First-principles data

rigid-ion Morse (force field) run on Mg1 O4 Zn3 [Cm] finished: unit-cell volume = 187.8 Å³, number of formula units Z = 2
GGA-PBEsol run on alpha-AlF₃ [R3̄c] finished: unit-cell volume (hexagonal axes) = 265.9 Å³, number of atoms in the cell = 24, volume per atom = 11.08 Å³
DFT-LDA run on Mg1 O2 Sn1 [P4mm] finished: unit-cell volume = 67.30 Å³, number of formula units Z = 1, volume per atom = 16.82 Å³
PET-OMAD-S (machine-learned potential) run on Hf2 Pt1 W1 [P4/mmm] finished: unit-cell volume (4 atoms) = 71.20 Å³
r²SCAN run on Cu1 Y1 Zn2 [Cmcm] finished: unit-cell volume (16 atoms) = 275.8 Å³
SevenNet-0 (machine-learned potential) run on Ag2 Ca2 Ga7 La1 [R3̄m] finished: unit-cell volume (hexagonal axes) = 739.1 Å³, number of atoms in the cell = 36
GGA-PBEsol run on Ag3 Co3 Sb2 [P4mm] finished: unit-cell volume (8 atoms) = 124.8 Å³, volume per atom = 15.60 Å³
r2SCAN+D4 run on Te2 Ti1 [P3̄m1] finished: unit-cell volume = 339.1 Å³, number of atoms in the cell = 12